At the r2SCAN + spin-orbit coupling level, electrons in cesium tin fluoride CsSnF₃ [No. 62] shows a highest power factor normalised by the relaxation time at 300 K of 11 ×10¹⁰ W/(m K² s), a highest power factor normalised by the relaxation time at 600 K of 26 ×10¹⁰ W/(m K² s) and a highest power factor normalised by the relaxation time at 900 K of 33 ×10¹⁰ W/(m K² s).

At the r2SCAN meta-GGA level, a (100)-oriented surface of Hf-Zr-Rh compound Hf₂Zr₃Rh₃ [No. 71] (8.5-Å-thick slab) (remark: doubtful: it includes the strain energy of another functional's geometry) shows a γ_surf of 2.13 J m⁻².

According to r2SCAN+U, perovskite VTmO₃ (for T = 600 K) has a frequency at 50% cumulative lattice thermal conductivity for 100 nm grains of 70 cm⁻¹ and a frequency at 90% cumulative lattice thermal conductivity for 100 nm grains of 360 cm⁻¹.

At the HSE06 hybrid DFT level, the cesium rhenium oxide Cs₃ReO₄ [No. 121] shows a theoretical band-gap energy of 3.16 eV.

At the r2SCAN meta-GGA level, the Ca-Ag-In-Sn compound Ca₃AgIn₃Sn₂ [No. 189] shows a Sn 5s orbital occupancy per atom of 1.5, a tin 5s band centre (filled states only, Fermi level at zero) of -7.44 eV, a Sn 5p orbital occupancy per atom of 3.5 and a tin 5p band centre (filled states only, Fermi level at zero) of -2.19 eV.

At the r2SCAN meta-GGA level, the copper beryllium gallium sulfide CuBe₂GaS₄ [No. 121] (for T = 300 K) shows a frequency at 50% cumulative lattice thermal conductivity for 100 nm grains of 89 cm⁻¹ and a frequency at 90% cumulative lattice thermal conductivity for 100 nm grains of 220 cm⁻¹.

According to r2SCAN meta-GGA, wurtzite-stannite MnCu₂SiSe₄ (for T = 300 K) has an intragrain lattice thermal conductivity along a for a grain size of 100 nm of 1.8 W/(m·K), a lattice thermal conductivity along the b axis within a single 100 nm grain of 1.4 W/(m·K) and a grain-interior phonon thermal conductivity parallel to c at 100 nm grain size of 1.8 W/(m·K).

According to r2SCAN+rVV10, the potassium neptunium zirconium telluride K₃NpZr₂Te₆ [No. 2] has a theoretical band-gap energy of 0.00 eV.

According to HSE06 hybrid DFT, the cesium indium neptunium fluoride CsInNpF₆ [No. 149] has a theoretical band-gap energy of 3.85 eV.

At the SevenNet-0 (machine-learned potential) level, the silver aluminum fluoride AgAlF₆ [No. 148] shows a bulk modulus B_0 of 32 GPa.

According to PBE0, the complex formed by a Sn-for-In substitution and a Ga vacancy in indium gallium zinc oxide InGaZnO₄ [No. 10] (chemically ordered alloy) (remark: Sn_In–v_Ga(+3) can rearrange into a lower defect; the host may rearrange around Sn_In–v_Ga(+3); Sn_In–v_Ga(+2) can rearrange into a lower defect; the host may rearrange around Sn_In–v_Ga(+2)) has a (3+/2+) CTL above the VBM of 0.80 eV.

According to r2SCAN+rVV10, C₁₀H₉FN₂O₄ [No. 2] has a N 2p orbital occupancy per atom of 2.5, a centre of gravity of the occupied N 2p states with respect to the top of the valence band of -6.44 eV, a F 2p orbital occupancy per atom of 5.2 and a centre of gravity of the occupied F 2p states with respect to the top of the valence band of -6.19 eV.

According to r2SCAN meta-GGA, Ag3InF8 [P1] has a largest magnetic moment from the spin density integrated over an atomic sphere of 0.56 μB.

At the r2SCAN meta-GGA level, Pd5AlSb [P4/mmm] shows a Pd 4d partial density of states at the Fermi level per eV per Pd atom of 0.090, an Al 3p partial density of states at the Fermi level per eV per Al atom of 0.15, a Sb 5s partial density of states at the Fermi level per eV per Sb atom of 0.019 and a Sb 5p partial density of states at the Fermi level per eV per Sb atom of 0.29.

At the DFT (PBEsol) level, the manganese thorium nitride MnThN₃ [No. 221] shows a max. atomic moment of 1.43 μB, a magnetisation μ_0M of 0.00 T, a magnitude of the spin polarization at the Fermi level of 0.00 % and an energetic preference for ferromagnetism over the lowest-lying alternative ordering of -103 meV per magnetic atom.

At the DFT-LDA level, the calcium lead bromide Ca₂PbBr₆ [No. 12] (+2.4% biaxial strain in (001), no Poisson relaxation) shows a theoretical E_g (direct) of 3.242 eV.

At the r2SCAN with HSE06 band edges level, a Pr-for-La substitution in barium lanthanum oxide BaLa₂O₄ [No. 227] (growth conditions most conducive to defect formation) shows a defect formation enthalpy with the Fermi energy at midgap of 0.03 eV.

At the r2SCAN+rVV10 level, the barium lanthanum sulfide BaLa₄S₅ [No. 12] shows a cell volume per atom of 26.4 A^3/atom.

According to r2SCAN meta-GGA, the yttrium copper selenide Y₂Cu₂Se [No. 166] has an EFG V_zz (Y) of -4.33 ×10²¹ V/m², a η of the EFG at Y of 0.00, an EFG V_zz (Cu) of 4.37 ×10²¹ V/m², a η of the EFG at Cu of 0.00, an abs(C_Q) for Cu of 23.3 MHz and a highest Cu NQR frequency of 11.6 MHz.

At the r2SCAN shifted to the HSE06 gap level, Cu₂K₂TeO₆ [No. 12] shows a n (E ∥ c, λ = 589 nm) of 1.72, a n(589 nm) for E ⊥ bc of 1.83 and a real part of the refractive index for E ∥ b at 589 nm of 2.02.

At the r2SCAN shifted to the HSE06 gap level, Nd2ONBr [P3m1] (remark: 4f levels left out) shows an E_onset (direct absorption, α = 1/μm) of 3.65 eV, a theoretical blueshift of the absorption onset from the bandgap of 0.29 eV, an E_onset (direct absorption, α = 10/μm) of 4.17 eV, an α_dir(589 nm) of 0.00 per μm and an ideal solar conversion efficiency of a 0.5 micron thick PV cell without phonon-assisted absorption of 0.8 %.

At the r2SCAN+rVV10 level, the silver indium tin selenide AgInSnSe₄ [No. 82] (for T = 600 K) shows a median mean free path of heat carriers of 29 nm, a median velocity of the phonons responsible for heat conduction of 1.6 km s⁻¹ and a median relaxation time of heat-carrying phonons of 15 ps.

According to r2SCAN meta-GGA, the lanthanum magnesium nickel germanide LaMgNiGe₂ [No. 129] has a Drude plasma energy ħΩ_p of 3.70 eV, an RMS Fermi velocity of 5.58 ×10⁵ m/s, an interconnect figure of merit ρλ of 21.6 ×10⁻¹⁶ Ω m², an ω_p,min of 1.78 eV, a plasma frequency along the direction where it is highest of 4.36 eV and a product of bulk resistivity and mean free path (ρ_0λ) along the optimal axis of 16.0 ×10⁻¹⁶ Ω m².

At the HSE06, as a correction to r2SCAN+rVV10 level, the wurtz-stannite SnCdLi₂S₄(010) surface shows a surface HSE06 ionisation potential (IP) of 6.72 eV and a depth of the HSE06 conduction band minimum below the vacuum level of 3.63 eV.

At the r2SCAN+rVV10 level, SrGdAuTe3 [Cmcm] shows a size of the spin moment per gadolinium atom with spin-orbit interaction included of 7.00 μB.

According to HSE06 + spin-orbit coupling, electrons in titanium tin oxide Ti₂Sn₃O₁₀ [No. 35] has a 600 K Seebeck coefficient when doped to 1e+18 carriers per cubic centimeter of -607 uV/K, a 600 K Seebeck coefficient when doped to 1e+19 carriers per cubic centimeter of -410 uV/K, a 600 K Seebeck coefficient when doped to 1e+20 carriers per cubic centimeter of -218 uV/K and a 600 K Seebeck coefficient when doped to 1e+21 carriers per cubic centimeter of -79 uV/K.

According to r2SCAN meta-GGA, the Sc-Rh-In compound ScRh₄In₃ [No. 47] has a longest Rh–X distance (X = first-shell neighbor) of 3.356 Å.

According to r2SCAN meta-GGA, La3Zn3Ge2SbO14 [P321] has an E_hull of 3 meV atom⁻¹, an E_coh per atom of 5.32 eV atom⁻¹, a D_calc of 5.83 g cm⁻³ and a formation energy with SOC of -2.440 eV atom⁻¹.

At the r2SCAN+DMFT at 600 K with a fixed double counting, paramagnetic level, LaCo2As2 [I4/mmm] (double counting: fixed, kelvin: 600) shows a DMFT-calculated electronic gap of the paramagnet of 0.0 eV.

At the G₀W₀@r2SCAN level, Ni6Zr7S14 [P3] (start: r²SCAN, carriers: electrons) shows an electron effective mass m* from single-shot GW along the axis of smallest mass of 1.07 m0, a G0W0 electron effective mass along the heaviest direction of 1.30 m0, an assured DOS mass m_d* for electrons from G₀W₀ of 3.89 m0, an electron complexity factor (G0W0) of 6.9 and an assured n-type complexity factor calculated with G0W0 of 5.9.

According to r2SCAN meta-GGA, CuInSiS4 [I-4] has a mean on-site interatomic force constant (IFC) for Cu of 61 N/m, a mean on-site interatomic force constant (IFC) for In of 154 N/m, a mean on-site interatomic force constant (IFC) for Si of 299 N/m and a mean on-site interatomic force constant (IFC) for S of 162 N/m.

At the r2SCAN meta-GGA level, the Sr-Pt-Au-Sn compound Sr₂Pt₄AuSn₃ [No. 115] shows a shortest Pt–Sn bond length of 2.60 Å, a shortest Pt–Au bond length of 2.72 Å and a shortest Sr–Pt bond length of 3.45 Å.